α-Ta3Ge / r2SCAN meta-GGA / conventional cell volume: 553.0 Å³ / number of formula units Z: 8
pyrite-type ZnO2 / GGA-PBEsol / conventional cell volume (Z = 4): 115.4 Å³ / volume per atom: 9.617 Å³
RbNaGa2Si2 (P4mm) / r2SCAN meta-GGA / conventional cell volume: 151.1 Å³ / number of formula units Z: 1
zinc-blende CdSe (F-43m) / GGA-PBE / conventional cell volume: 240.4 Å³ / number of formula units Z: 4
Nb3S7 (P-6) / GGA-PBE / conventional cell volume (Z = 2): 424.8 Å³ / volume per atom: 21.24 Å³
Ba2TiSnO6 (Fm-3m) / optB88-vdW / conventional cell volume (40 atoms): 558.0 Å³
InCuS (R-3m) / PET-OMat-S (machine-learned potential) / conventional cell volume (hexagonal axes): 849.5 Å³ / number of formula units Z: 12
Sm3ErO6 (R-3) / r2SCAN meta-GGA / conventional cell volume (hexagonal axes): 949.2 Å³ / number of formula units Z: 6 / volume per atom: 15.82 Å³